Computed values

Within DFT (PBEsol), the magnesium indium gallium oxide MgInGa$_4$O$_8$ in F$\bar{4}$3m, #216 (remark: without LO-TO splitting) is found to have a top zone-centre optical mode of 631 1/cm.
La2CoGa in Cmcm was studied in DFT (r2SCAN), where its product of resistivity and electron mean free path along the least favourable axis equals 24.9 ×10⁻¹⁶ Ω m².
The (011) surface of copper palladium rhodium sulfide CuPdRhS$_4$ in Imma, #74 (terminated by Cu over 3 S) was studied in DFT (r2SCAN), where its WF equals 6.19 eV.
Ge$_{18}$S$_{31}$Sb$_{45}$Se$_6$ glass was studied in r2SCAN+rVV10 (remark: a learned potential made the glass), where its mass per unit volume equals 4.79 g/cm3.
Ca$_8$Pd$_2$Pt intermetallic in Cm, #8 was studied in DFT (r2SCAN), where its DOS at E$_F$ with SOC equals 0.47 per eV per atom.
Within DFT (r2SCAN), WMnCoIr intermetallic in Pmmm, #47 is found to have a R at λ = 450 nm of 63 %, a R at λ = 550 nm of 64 %, a R at λ = 633 nm of 62 % and a R at λ = 650 nm of 62 %.
the calcium silver indium chloride CaAg$_2$InCl$_8$ in P2/m, #10 was studied in r2SCAN+rVV10, where its hole effective mass along b equals 2.5 mₑ and its hole effective mass at 5° from [101] equals 5.2 mₑ.
YCoMn intermetallic in Pmma, #51 was studied in PBEsol+SOC, where its DOS within ~0.2 eV of E$_F$ equals 1.163 states/eV per atom.
Within DFT (r2SCAN), the barium bismuth fluoride Ba$_2$BiF$_8$ in Imm2, #44 is found to have an absolute value of the nuclear quadrupole coupling constant of bismuth of 155 MHz and a highest-frequency Bi NQR line of 24.9 MHz.
the strontium magnesium gold germanide SrMg$_2$Au$_2$Ge$_2$ in R$\bar{3}$m, #166 was studied in DFT (r2SCAN), where its CIE L* equals 69, its CIELAB a* equals 0.00, its b* value equals 3 and its chroma (C*$_{ab}$) equals 3.
Y-211 (BaY$_2$CuO$_5$) was studied in r2SCAN shifted to the HSE06 gap, where its zero-frequency electronic refractive index equals 1.99, its high-frequency dielectric constant equals 3.97, its real part of the complex refractive index at 589 nm equals 2.04, its long-wavelength birefringence equals 0.075, its refractive-index anisotropy at 589 nm equals 0.096 and its Abbe number V$_d$ equals 29.
Within DFT (r2SCAN), Sc2VC2 in C2/c is found to have an electronic DOS at the Fermi energy of 0.44 per eV per atom.
the niobium vanadium sulfide NbVS$_4$ in Pmma, #51 was studied in HSE06+D3 (remark: the magnetic order is undecided), where its max. atomic moment equals 1.13 Bohr magnetons and its spontaneous magnetization equals 0.00 T.
Mg$_2$MoO$_4$(SeO$_3$) in P2$_1$, #4 was studied in DFT (r2SCAN), where its electron DOS mass m$_{de}$ equals 19 mₑ, its conduction band effective density of states N$_c$ at 300 K equals 2e+21 per cm³, its ΔE to next CB equals 0.00 eV, its hole effective mass equals 2.6 mₑ, its valence band DOS mass equals 2.6 mₑ and its effective density of states in the valence band at 300 K equals 1.1e+20 per cm³.
Within DFT (r2SCAN), the nickel aluminum silicide Ni$_2$AlSi in P6$_3$/mmc, #194 is found to have a plasma energy of 5.81 eV, an rms electron group velocity at E$_F$ of 7.69 ×10⁵ m/s, a ρλ of 11.4 ×10⁻¹⁶ Ω m², a minimum plasma frequency of 4.56 eV, a ħω_p (max) of 6.34 eV and a ρλ product along the best axis of 9.91 ×10⁻¹⁶ Ω m².
The (001) surface of Au$_5$Zn$_2$ intermetallic in C2/c, #15 (11.0 Å slab) was studied in DFT (PBEsol), where its WF equals 4.82 eV.
ZnAl$_2$Se$_2$S$_2$ in C2, #5 was studied in DFT (r2SCAN), where its shear modulus equals 29 GPa and its E equals 73 GPa.
LaCuOSe(102) covered by InP(110) was studied in r2SCAN+rVV10, where its work of separation equals 0.824 J/m2, its shortest interatomic distance across the interface equals 2.23 Å and its interfacial dipole shift equals 1.06 eV.
the rubidium lead iridium bromide RbPbIrBr$_6$ in P$\bar{3}$1c, #163 was studied in r2SCAN+rVV10, where its ⟨q$_{Bader}$⟩(Rb) equals 0.85 e, its ⟨q$_{Bader}$⟩(Pb) equals 1.19 e, its ⟨q$_{Bader}$⟩(Ir) equals 0.73 e and its ⟨q$_{Bader}$⟩(Br) equals -0.46 e.
Within DSH, the potassium silver gold selenide K$_2$AgAuSe$_2$ in C2/m, #12 is found to have a theoretical energy band gap of 3.32 eV.
K$_2$CdCl$_2$Br$_2$ in I4/mmm, #139 was studied in PBE0, where its min. optical phonon freq. at Γ (imag. as negative) equals 30.27 1/cm.
Within DFT (r2SCAN), LaPdCuAl$_2$ intermetallic in P4/nmm, #129 is found to have a K$_0$ of 92 GPa.
An O vacancy ($\mathrm{V_{O}}$) in barium lanthanum niobium oxide Ba$_2$LaNbO$_6$ in C2/m, #12 (Wyckoff site 4i, x = 0.27, y = 0, z = 0.2) was studied in hybrid DFT (HSE06) (remark: further charges may be stable), where its trap level E$_t$ − E$_v$ (+2/+1) equals 3.75 eV, its trap depth E$_c$ − E$_t$ (+2/+1) equals 0.83 eV and its trap level E$_t$ − E$_v$ (+1/0) equals 4.34 eV.
the silver bismuth nickel fluoride AgBiNiF$_6$ in P$\bar{3}$1c, #163 was studied in r2SCAN+U, where its V/N equals 15.1 Å3/atom.
Within PBEsol+DMFT, Zn replacing Pt ($\mathrm{Zn_{Pt}}$) (site 1 of 2) in CrPt$_4$ intermetallic in C2/m, #12 (on 1 of 24 sublattice sites) is found to have a largest persistent d-electron local moment in the paramagnet of 3.107 Bohr magnetons and a largest unscreened (instantaneous) d-shell local moment of 3.461 Bohr magnetons.
GdIn3 in Pm-3m was studied in DFT (r2SCAN), where its ε$_2$^inter(3 eV) equals 10 and its ε$_2$^inter(5 eV) equals 7.7.
Within DFT (r2SCAN), the (110) surface of Tl$_2$RaGeTe$_4$ in P$\bar{4}$2$_1$c, #114 (remark: may be polar) is found to have a specific surface energy of 0.33 J/m2.
Ti$_5$Nb intermetallic in Cmmm, #65 was studied in DFT (r2SCAN), where its electronic DOS at the Fermi energy equals 1.25 per eV per atom.
Ta$_2$Cr$_3$Ru intermetallic in R$\bar{3}$m, #166 was studied in PBEsol+DMFT, where its largest persistent d-electron local moment in the paramagnet equals 0.350 Bohr magnetons, its largest unscreened (instantaneous) d-shell local moment equals 1.999 Bohr magnetons and its QP mass enhancement equals 1.228.
Ca$_3$Pt intermetallic in P6$_3$/mmc, #194 was studied in DFT (r2SCAN), where its net magnetic moment μ equals 0.00 μB/atom.
Ho$_3$Pt$_4$ intermetallic in R$\bar{3}$, #148 was studied in DFT (r2SCAN), where its R at λ = 450 nm equals 49 %, its R at λ = 550 nm equals 56 %, its R at λ = 633 nm equals 55 % and its R at λ = 650 nm equals 56 %.
Within DFT (r2SCAN), La2Y3Ge4 in P21/c is found to have a ⟨q$_{Bader}$⟩(La) of 1.42 e, a ⟨q$_{Bader}$⟩(Y) of 1.59 e and a ⟨q$_{Bader}$⟩(Ge) of -1.90 e.